Bi4CoFe3O12 [P1] by r2SCAN+U -> net moment 0.00 μB per formula unit
Li2GaVO4 [No. 12] by DFT (PBEsol) (remark: another spin order may be lower) -> total magnetic moment per formula unit 2.0 μB
WMoSe4 [Pmma] by r2SCAN+rVV10 -> magnetic moment per formula unit 0.00 μB
Y6CoV5O24 [No. 22] by r2SCAN+U -> net magnetic moment per formula unit 4.00 μB
Rh2Te [No. 62] by DFT (PBEsol) -> total magnetic moment per formula unit 0.00 μB
Sn2Sb2Te2Se3 [No. 164] by DFT (r2SCAN) -> net moment 0.00 μB/formula unit
elpasolite Cs2LiYBr6 by r2SCAN+rVV10 -> total spin moment 0.00 μB per formula unit
CaSnO3 [Pnma] by r2SCANh -> magnetic moment 0.00 μB/formula unit
KPdAs3 [No. 63] by HSEsol -> magnetic moment per formula unit 0.00 μB
CuMg(SO4)2 [No. 14] by r2SCAN+U -> total spin moment per formula unit 0.00 μB
Os4Be2Si3 [No. 166] by DFT (r2SCAN) -> magnetic moment 0.00 μB per formula unit
Na4BaTi2Si10B2O30 [No. 2] by r2SCAN+rVV10 -> total magnetic moment 0.00 μB per formula unit